Formula	Symmetry	System	Functional	Result
Sc<sub>2</sub>FeC<sub>2</sub> (scandium iron carbide)	Pnma	-	r2SCAN	electric field gradient V<sub>zz</sub> at Fe -5.99 ×10²¹ V/m²; (V<sub>xx</sub> − V<sub>yy</sub>)/V<sub>zz</sub> at the Fe site 0.47
Ti-Ni compound Ti<sub>2</sub>Ni<sub>3</sub>	Cmcm	(001) surface plane, 8.5 Å slab	r2SCAN	average nearest-neighbor distance ⟨d<sub>NN</sub>⟩ 2.415 Å; distance between the top and bottom atomic planes of the slab 6.517 Å; shortest nearest-neighbor distance 2.359 Å
Hf<sub>2</sub>ZrNi<sub>2</sub>Pd<sub>2</sub>As<sub>4</sub>	Pm	-	r2SCAN	electric field gradient V<sub>zz</sub> at Zr -3.84 ×10²¹ V/m²; (V<sub>xx</sub> − V<sub>yy</sub>)/V<sub>zz</sub> at the Zr site 0.52; absolute value of the nuclear quadrupole coupling constant of zirconium 16.3 MHz; highest NQR transition frequency for Zr 4.67 MHz
Sr-Ru-Ir-Ga compound SrRu<sub>2</sub>IrGa<sub>4</sub>	R-3m	neutral antisite ruthenium on the strontium sublattice, supercell of 32 atoms	HLE17	average DOS within approximately ±0.4 eV of the Fermi level 0.605 states/eV per atom
Mo (110) [Im-3m] on a Ni<sub>3</sub>P (110) [I-4] substrate	-	-	r2SCAN+rVV10	separation work 4.03 J/m²; d<sub>min</sub> (film–substrate) 2.38 Å; contact potential -0.0888 eV
La<sub>2</sub>ZnGe (lanthanum zinc germanide)	Fm-3m	neutral lanthanum vacancy defect, 32-atom supercell, elemental reference states	r2SCAN	formation energy 1.6 eV
CaO<sub>2</sub> (calcium oxide)	Cmcm	under biaxial strain of +3% in the (001) plane	AM05	computed smallest direct gap 2.795 eV
Li<sub>2</sub>Mn(CO<sub>3</sub>)(PO<sub>4</sub>)	P2<sub>1</sub>/m	-	r2SCAN+U	formation energy -2.2 eV per atom
Y<sub>3</sub>Bi<sub>2</sub>Te (yttrium bismuth telluride)	P-3m1	-	r2SCAN+rVV10	reflectivity (450 nm) 38 %; reflectivity (550 nm) 39 %; reflectivity (633 nm) 36 %; reflectivity (650 nm) 35 %
LuNiSi2	Cmcm	interstitial H	r2SCAN	binding energy for single-H insertion -0.37 eV; change in cell volume induced by one extra hydrogen atom 0.4 Å³; change in total cell magnetisation on addition of one hydrogen atom 0.00 μB
Ba<sub>3</sub>AlF<sub>9</sub> (barium aluminum fluoride)	Pnma	native barium interstitial	r2SCAN with HSE06 band edges	number of singly occupied orbitals in the +2 charge state 0.00; number of singly occupied orbitals in the +1 charge state 1
AlTe (aluminum telluride)	C2/m	-	r2SCAN+rVV10	energy above the convex hull 66 meV per atom; cohesive energy 3.50 eV per atom; density 3.81 g/cc; formation energy E<sub>f</sub> calculated with spin–orbit coupling (SOC) -0.366 eV per atom
Zr-Zn-In compound Zr<sub>2</sub>ZnIn	I4/mmm	(100) surface plane, 10.8 Å slab	HSE06	computed E<sub>gap</sub> 0.0 eV
TaV2InC2	P63/mmc	-	r2SCAN	shear modulus μ 126 GPa; modulus of elasticity 307 GPa; Poisson ratio 0.22; density 9.19 g/cc; bulk modulus (K) 181 GPa; universal anisotropy index A^U 0.07
KCu<sub>2</sub>NbSe<sub>4</sub> (potassium copper niobium selenide)	Pm	substitutional arsenic impurity at the selenium site (next to 1 Cu and 1 Nb), 1-in-16 replacement	r2SCAN+D3(BJ)	net spin magnetic moment per cell 1 μB; maximum local spin moment 0.268 μB
ε-Ag<sub>2</sub>V<sub>4</sub>O<sub>11</sub>	-	native vanadium interstitial	DD-RSH-CAM	(4+/5+) thermodynamic transition level above the valence band edge 0.83 eV; (4+/5+) thermodynamic transition level below the conduction band edge 1.99 eV